First-principles data

HSE06 + SOC predicts that Si0.5Ge0.5/Si0.8125Ge0.0625Sn0.125 on Ge(001) has a calculated band gap Eg of Si0.5Ge0.5 of 0.668 eV.